Task: estimate the r2SCAN+U result for a disordered solid solution of CaZr0.875V0.125O3 in Pnma.
Answer: mean nearest neighbour distances (V–O) 1.98 Å and mean nearest neighbour distances (Zr–O) 2.10 Å

Q: What does r2SCAN+rVV10 give for a disordered solid solution of AlP0.509Sb0.491 in F-43m?
A: The mean nearest neighbour distances (Al–Sb) is 2.63 Å and the mean nearest neighbour distances (Al–P) is 2.41 Å.

Task: estimate the DFT (r2SCAN) result for a random alloy of Zr0.9Hf0.1O2 in P21/c.
Answer: mean nearest neighbour distances (Zr–O) 2.16 Å and mean nearest neighbour distances (Hf–O) 2.15 Å

Task: estimate the DFT (r2SCAN) result for a disordered solid solution of RhMg0.267Ga0.733 in Pm-3m.
Answer: mean nearest neighbour distances (Rh–Ga) 2.60 Å and mean nearest neighbour distances (Rh–Mg) 2.65 Å

Q: What does r2SCAN+U give for a disordered solid solution of Y0.75Lu0.25NiO3 in Pnma?
A: The mean nearest neighbour distances (Lu–O) is 2.36 Å and the mean nearest neighbour distances (Y–O) is 2.39 Å.